Computed values

| Formula | Space group | Method | Remark | Result |
|---|---|---|---|---|
| BF3 | P21/c | r2SCAN+rVV10 | - | cell volume V (Z = 8) 399.7 Å³; volume per atom 12.49 Å³ |
| Al3B3Sb4As2 | P3m1 | SG4 | - | cell volume V (12 atoms) 254.3 Å³ |
| Al3In2BN6 | P1 | PBEsol | - | cell volume V 130.6 Å³; number of formula units Z 1 |
| V2MnCoIr2Ga2 | P-4m2 | r²SCAN | - | cell volume V (Z = 1) 106.6 Å³ |
| barium orthogermanate (Ba2GeO4) | I4/mmm | HSE06 | - | cell volume V 206.6 Å³; number of atoms in the cell 14 |
| TiNi3Zn2 | P4/mmm | PBEsol | - | cell volume V (6 atoms) 71.82 Å³ |
| cobalt disilicide (CoSi2) | Pnnm | N12 | doubtful: it relaxed to a cell whose proportions differ from the given one's by over 8% | cell volume V 74.36 Å³; number of formula units Z 2; volume per atom 12.39 Å³ |
| ZrPdPt7 | Fmm2 | EAM (force field) | - | cell volume V 573.9 Å³; number of atoms in the cell 36 |
| In4Al2NP5 | Pm | GFN1-xTB (tight binding) | - | cell volume V 276.5 Å³; number of atoms in the cell 12 |
| Sc5NiAg4 | P4/mmm | MS1 | - | cell volume V 191.2 Å³; number of atoms in the cell 10; volume per atom 19.12 Å³ |
| CuGa2AsSeS | C222_1 | r²SCAN | - | cell volume V 504.6 Å³; number of formula units Z 4; volume per atom 21.02 Å³ |
| Hf4TeSe3 | P1 | PBEsol | - | cell volume V 316.8 Å³; number of formula units Z 2 |
| W3Se5Te | Cm | rev-vdW-DF2 | - | cell volume V (Z = 2) 388.3 Å³; volume per atom 21.57 Å³ |
| Ca4InSn2 | R-3m | r²SCAN | - | cell volume V (hexagonal axes, Z = 3) 657.9 Å³ |
| ZrTaF6 | Fm-3m | PBE+U | - | cell volume V 580.1 Å³; number of atoms in the cell 32; volume per atom 18.13 Å³ |
| Bi4Te4SeS | P2/m | rev-vdW-DF2 | - | cell volume V 322.6 Å³; number of formula units Z 1; volume per atom 32.26 Å³ |
| tetraphosphorus triselenide (P4Se3) | R-3m | rev-vdW-DF2 | doubtful: it relaxed to a cell whose proportions differ from the given one's by over 8% | cell volume V (hexagonal axes, 21 atoms) 418.2 Å³ |
| scandium oxybromide (ScOBr) | P4/nmm | r2SCAN+D4 | - | cell volume V 109.0 Å³; number of atoms in the cell 6 |
| CsRb2Ag3As2 | R-3m | r²SCAN | - | cell volume V (hexagonal axes) 741.1 Å³; number of formula units Z 3; volume per atom 30.88 Å³ |
| CoGa2Te4 | P-42m | PET-OMat-S (machine-learned potential) | - | cell volume V (7 atoms) 214.9 Å³; volume per atom 30.71 Å³ |
| Sr2Rh3Ge5 | Ibam | r²SCAN | - | cell volume V (40 atoms) 756.0 Å³; volume per atom 18.90 Å³ |
| Pd3Sn | P6_3/mmc | r²SCAN | - | cell volume V 128.7 Å³; number of formula units Z 2 |
| Pb3SnSe3Te | R3m | PBEsol | - | cell volume V (hexagonal axes, Z = 3) 697.3 Å³; volume per atom 29.05 Å³ |
| LiVO2 | R3m | PBE | doubtful | cell volume V (hexagonal axes) 104.6 Å³; number of atoms in the cell 12; volume per atom 8.717 Å³ |
| HfSnS4 | Pc | MACE-MPA-0 (machine-learned potential) | - | cell volume V (Z = 2) 246.6 Å³ |
| C10H16N2O3Se4 | C2/c | r2SCAN+D3(BJ) | - | cell volume V (Z = 4) 1554 Å³ |
| GeSi2O6 | C222 | rigid-ion Morse (force field) | - | cell volume V 268.0 Å³; number of formula units Z 2 |
| pentascandium octachloride (Sc5Cl8) | C2/m | r²SCAN | - | cell volume V (26 atoms) 638.8 Å³ |
| Au6MgAl | Fm-3m | mBEEF | - | cell volume V (32 atoms) 524.3 Å³; volume per atom 16.38 Å³ |
| GaAl3PAs3 | Pm | LDA | - | cell volume V 174.2 Å³; number of formula units Z 1 |
| Ag3Zn | I4/mmm | LDA | - | cell volume V (8 atoms) 122.8 Å³; volume per atom 15.35 Å³ |
| GaBNAs | Pmc2_1 | PET-OMat-S (machine-learned potential) | - | cell volume V (8 atoms) 104.1 Å³ |